Calculated properties

r2SCAN+U+rVV10 predicts that orthorhombic Br6Rb2V in Immm has a hull distance of 3 meV/atom and a density of 4.22 g/cm^3.

DFT-r2SCAN predicts that Sc4ON in Imma has a Sc 3d PDOS per atom integrated over occupied states of 1.7, a Sc 3d-band center vs. EF (occupied states) of -1.90 eV, an O 2p PDOS per atom integrated over occupied states of 5.0, an O 2p-band center vs. EF (occupied states) of -6.75 eV, a N 2p PDOS per atom integrated over occupied states of 4.2 and a N 2p-band center vs. EF (occupied states) of -4.56 eV.

DFT-r2SCAN gives cubic AlCa3N in Pm-3m a principal EFG component Vzz at the Ca site of -8.40 ×10²¹ V/m², an EFG asymmetry parameter η at the Ca site of 0.00, a Ca quadrupolar coupling constant CQ (absolute value) of 8.29 MHz, a position of the highest-frequency peak in the calcium NQR spectrum of 1.78 MHz, a principal EFG component Vzz at the Al site of 0.00 ×10²¹ V/m² and a principal EFG component Vzz at the N site of 0.00 ×10²¹ V/m².

EAM (force field) gives trigonal Ag2CuPt3 in P-3m1 (uniaxially strained by +1% along [11-20]) an elastic strain energy of 0.819 meV/atom and a longitudinal stress in uniaxial tension (+) or compression (−) of 1.770 GPa.

DFT-r2SCAN predicts that hexagonal lithium iodate has a Fröhlich coupling constant α for electrons of 2.34, an e⁻ polaron binding energy of 160 meV, a polaron-renormalized electron effective mass of 1.6 m0 and an average energy of the polar longitudinal-optic modes of 66 meV.

DFT-r2SCAN gives rhombohedral O12PaRb2Te3 in R-3m a Te 5s PDOS per atom integrated over occupied states of 0.8, a Te 5s-band center vs. EF (occupied states) of -11.10 eV, a Te 5p PDOS per atom integrated over occupied states of 1.2, a Te 5p-band center vs. EF (occupied states) of -7.86 eV, an O 2p PDOS per atom integrated over occupied states of 4.8 and an O 2p-band center vs. EF (occupied states) of -4.65 eV.

r2SCAN+rVV10 shifted to the HSE06 gap gives triclinic C10H8N14O10 in P-1 a refractive index in the long-wavelength limit of 1.84, a high-frequency relative permittivity of 3.39, a 589 nm refractive index of 1.92, a birefringence Δn at long wavelengths of 0.328, an optical birefringence at 589 nm of 0.383 and an Abbe number of 12.

DFT-PBEsol gives tetragonal dinickel nitride in P42/mnm a reflectivity R(λ = 589 nm) of 58.98 %, a 589 nm refractive index of 3.123, an extinction coefficient k at 589 nm of 3.668, a 193 nm refractive index of 1.478 and an extinction coefficient k at 193 nm of 1.116.

r2SCAN with HSE06 band edges predicts that N on O's site in Ba2DySbO6 in Fm-3m (in the growth that favours it most) has an E_f(q = +1, EF = E_VBM) of 1.58 eV, an E_f(q = 0, EF = E_VBM) of 2.91 eV and an E_f(q = -1, EF = E_VBM) of 5.14 eV.

DFT-PBEsol predicts that tetragonal CCl6TeZn6 in P4/mmm has a volume of 18.7 Å³/atom.

DFT-r2SCAN predicts that tetragonal In4Mg in I4/m has an Im ε_inter at ħω = 0.5 eV of 142, an Im ε_inter at ħω = 0.75 eV of 124, an Im ε_inter at ħω = 1 eV of 88, an Im ε_inter at ħω = 1.25 eV of 48, an Im ε_inter at ħω = 1.5 eV of 34 and an Im ε_inter at ħω = 2 eV of 14.

r2SCAN+rVV10 gives the (0 0 1) facet of stannite Cu2SiTe4Zn (remark: may be polar) a surface energy γ of 1.07 J/m2.